Y4SnGeC (space group Cmcm) / r²SCAN / field gradient Vzz (C) 1.21 ×10²¹ V/m² / field gradient's asymmetry (C) 0.01
Rh2Pt3Cu3 (space group No. 71) / r²SCAN / field gradient Vzz (Rh) 1.11 ×10²¹ V/m²